Calculated properties

formula; space group; case; method; electronic heat capacity coefficient γ [mJ/(mol K²)]
HfMoSn2Se8; C2/m; -; PBEsol+DMFT; 36.52
Pd2S3; R-3m; -; PBEsol+DMFT; 7.340
1T-VS2; P-3m1; +2.4% uniaxial strain along [11-20], other dimensions held; PBEsol+DMFT; 11.898
VMnIrNi; Pmmm; -; PBEsol+DMFT; 24.040
ZrVTe4; P2/m; freestanding sheet, layer count 1; PBEsol+DMFT; 43.716
BaRhPtIn2; P4/nmm; -; PBEsol+DMFT; 5.170
CrCo12Sn3; P4/mmm; -; PBEsol+DMFT; 147.12
LaPdSi; P63/mmc; -; PBEsol+DMFT; 5.181
BaCoCu2; R-3m; -; PBEsol+DMFT; 38.456
VTa8; I4/mmm; at the lattice parameters of VMo8; PBEsol+DMFT; 24.651
LaCoAs2; P4/nmm; (101) slab, 10.9 Å slab; PBEsol+DMFT; 8.364
HfZrCoNi; Amm2; (001)-plane biaxial strain: -1%; PBEsol+DMFT; 8.388